First-principles data

* CuSnIrS4 in Imma, (101) surface, ending in Sn over Cu and, on the other side, ending in Cu over 2 S: r2SCAN avg. surface energy γs 0.52 J m-2, mean direction-averaged surface stress (tensile positive) 0.0 N/m
* TaIr/InP (001) Schottky junction: r2SCAN interfacial energy σ 0.90 J m-2